DFT results

We ran DFT (r2SCAN) on rhombohedral ScTi2B4C (space group R-3m) and found that its unit cell volume (hexagonal axes, Z = 6) is 455.0 Å³. When monoclinic CeMg8Zn (space group C2/m) is calculated with DFT (r2SCAN), the unit cell volume (Z = 4) is 900.0 Å³. When rhombohedral Y2PdZnO6 (space group R-3) is calculated with B3PW91, the unit cell volume (hexagonal axes, Z = 3) is 356.2 Å³. We ran r²SCAN+D3(BJ) on trigonal VSn4Se10 (space group P-3m1) and found that its volume of the unit cell (15 atoms) is 377.0 Å³. We ran MACE-MPA-0 (machine-learned potential) on tetragonal Mn5CdSe (space group P4/mmm) and found that its unit cell volume is 109.0 Å³ and its number of atoms in the cell is 7. When tetragonal MgZr4Cu (space group P4/mmm) is calculated with BEEF-vdW, the unit-cell volume is 128.6 Å³ and the number of formula units Z is 1. When triclinic Cu3Si3B2 (space group P-1) is calculated with DFT (r2SCAN), the volume of the unit cell (Z = 6) is 614.9 Å³. We ran DFT (r2SCAN) on monoclinic Mg8Pd2Ga (space group Cm) and found that its conventional cell volume (22 atoms) is 423.1 Å³.